First-principles data

rubidium difluorophosphate (RbPO2F2) (Pnma, no. 62) was studied in r2SCAN, where its principal EFG component Vzz at the O site equals 7.63 ×10²¹ V/m², its O quadrupolar asymmetry parameter ηQ equals 0.21, its O NQCC (absolute value) equals 4.72 MHz and its highest O NQR frequency equals 1.40 MHz.

Within r2SCAN, NbZn3Al3 (R-3m) is found to have a principal EFG component Vzz at the Nb site of -1.18 ×10²¹ V/m², a Nb quadrupolar asymmetry parameter ηQ of 0.00, a Nb NQCC (absolute value) of 9.12 MHz, a highest Nb NQR frequency of 1.52 MHz, a principal EFG component Vzz at the Zn site of -8.63 ×10²¹ V/m² and a Zn quadrupolar asymmetry parameter ηQ of 0.56.

Ge3La2PtZn4 (P-4m2, no. 115) was studied in r2SCAN, where its principal EFG component Vzz at the La site equals -5.98 ×10²¹ V/m², its La quadrupolar asymmetry parameter ηQ equals 0.25, its La NQCC (absolute value) equals 29.8 MHz and its highest La NQR frequency equals 6.34 MHz.

CoHfZr2 (Pnma, no. 62) was studied in r2SCAN, where its principal EFG component Vzz at the Hf site equals -11.4 ×10²¹ V/m², its Hf quadrupolar asymmetry parameter ηQ equals 0.88, its Hf NQCC (absolute value) equals 927 MHz, its highest Hf NQR frequency equals 182 MHz, its principal EFG component Vzz at the Zr site equals 5.77 ×10²¹ V/m² and its Zr quadrupolar asymmetry parameter ηQ equals 0.34.

Within r2SCAN, Al5HfSc4 (P4/mmm, no. 123) is found to have a principal EFG component Vzz at the Hf site of 11.5 ×10²¹ V/m², a Hf quadrupolar asymmetry parameter ηQ of 0.00, a Hf NQCC (absolute value) of 939 MHz and a highest Hf NQR frequency of 201 MHz.

Within r2SCAN, AgAsO3 (R-3, no. 148) is found to have a principal EFG component Vzz at the O site of -12.0 ×10²¹ V/m², an O quadrupolar asymmetry parameter ηQ of 0.70, an O NQCC (absolute value) of 7.43 MHz and a highest O NQR frequency of 2.07 MHz.

Within r²SCAN+rVV10, AsBi2S (R-3m, no. 166) is found to have a principal EFG component Vzz at the Bi site of 13.1 ×10²¹ V/m², a Bi quadrupolar asymmetry parameter ηQ of 0.00, a Bi NQCC (absolute value) of 134 MHz, a highest Bi NQR frequency of 22.3 MHz, a principal EFG component Vzz at the As site of 5.60 ×10²¹ V/m² and an As quadrupolar asymmetry parameter ηQ of 0.00.

cubic sodium thiophosphate was studied in r2SCAN, where its principal EFG component Vzz at the Na site equals -1.14 ×10²¹ V/m², its Na quadrupolar asymmetry parameter ηQ equals 0.00, its Na NQCC (absolute value) equals 2.87 MHz, its highest Na NQR frequency equals 1.44 MHz, its principal EFG component Vzz at the P site equals 0.00 ×10²¹ V/m² and its principal EFG component Vzz at the S site equals 19.6 ×10²¹ V/m².

PdPt3Zn4 (I4/mmm, no. 139) was studied in r2SCAN, where its principal EFG component Vzz at the Pd site equals 7.24 ×10²¹ V/m², its Pd quadrupolar asymmetry parameter ηQ equals 0.00, its Pd NQCC (absolute value) equals 116 MHz, its highest Pd NQR frequency equals 34.7 MHz, its principal EFG component Vzz at the Zn site equals -2.14 ×10²¹ V/m² and its Zn quadrupolar asymmetry parameter ηQ equals 0.49.

Within r2SCAN, Fe3GeZr2 (P6_3/mmc, no. 194) is found to have a principal EFG component Vzz at the Zr site of -2.68 ×10²¹ V/m², a Zr quadrupolar asymmetry parameter ηQ of 0.00, a Zr NQCC (absolute value) of 11.4 MHz, a highest Zr NQR frequency of 3.42 MHz, a principal EFG component Vzz at the Fe site of -4.18 ×10²¹ V/m² and a Fe quadrupolar asymmetry parameter ηQ of 0.45.

BaCoO6Os (P312, no. 149) was studied in r²SCAN+U, where its principal EFG component Vzz at the Ba site equals -7.20 ×10²¹ V/m², its Ba quadrupolar asymmetry parameter ηQ equals 0.01, its Ba NQCC (absolute value) equals 41.1 MHz, its highest Ba NQR frequency equals 20.5 MHz and its principal EFG component Vzz at the Co site equals 2.41 ×10²¹ V/m².

As3CuIr4La2 (P-4m2, no. 115) was studied in r2SCAN, where its principal EFG component Vzz at the La site equals 1.73 ×10²¹ V/m², its La NQCC (absolute value) equals 8.61 MHz, its highest La NQR frequency equals 1.75 MHz, its principal EFG component Vzz at the Cu site equals -0.53 ×10²¹ V/m² and its Cu quadrupolar asymmetry parameter ηQ equals 0.00.

Within r2SCAN, Sr2MgAu3In4 (P-4m2) is found to have a principal EFG component Vzz at the Sr site of 3.57 ×10²¹ V/m², a Sr quadrupolar asymmetry parameter ηQ of 0.24, a Sr NQCC (absolute value) of 26.3 MHz, a highest Sr NQR frequency of 4.37 MHz, a principal EFG component Vzz at the Mg site of -0.83 ×10²¹ V/m² and a Mg quadrupolar asymmetry parameter ηQ of 0.00.

Within r2SCAN, Gd2MgO2Se2 (P4_2/nmc, no. 137) is found to have a principal EFG component Vzz at the Gd site of 13.8 ×10²¹ V/m², a Gd quadrupolar asymmetry parameter ηQ of 0.04, a Gd NQCC (absolute value) of 425 MHz, a highest Gd NQR frequency of 212 MHz, a principal EFG component Vzz at the Mg site of -0.65 ×10²¹ V/m² and a Mg quadrupolar asymmetry parameter ηQ of 0.00.

Within r2SCAN, O2PdSr (Cmme, no. 67) is found to have a principal EFG component Vzz at the Sr site of -5.26 ×10²¹ V/m², a Sr quadrupolar asymmetry parameter ηQ of 0.65, a Sr NQCC (absolute value) of 38.8 MHz and a highest Sr NQR frequency of 6.24 MHz.

NbTa3Ti2 (P2_1/m, no. 11) was studied in r2SCAN, where its principal EFG component Vzz at the Nb site equals -3.50 ×10²¹ V/m², its Nb quadrupolar asymmetry parameter ηQ equals 0.50, its Nb NQCC (absolute value) equals 27.1 MHz and its highest Nb NQR frequency equals 4.42 MHz.